Crystal & Symmetry & Case & Method & Result \\
\hline
InAuAs$_2$ & C2/m, no. 12 & - & r²SCAN & unit-cell edge length a 11.58 Å; b-axis lattice constant 3.684 Å; unit cell dimension c 4.385 Å; ρ$_{calc}$ 8.575 g cm⁻³; mean nearest-neighbor separation 2.589 Å; β (conventional cell) 107.2 ° \\
ordered In$_{2.5}$Ga$_{0.5}$Te$_4$ & I-4, no. 82 & at 1.5 GPa & r²SCAN & unit-cell edge length a 10.01 Å; unit cell dimension c 8.859 Å; ρ$_{calc}$ 6.233 g cm⁻³; mean nearest-neighbor separation 2.813 Å; minimum distance from Te to its nearest neighbors 2.687 Å; longest center-to-vertex distance in the Te coordination polyhedron 3.195 Å \\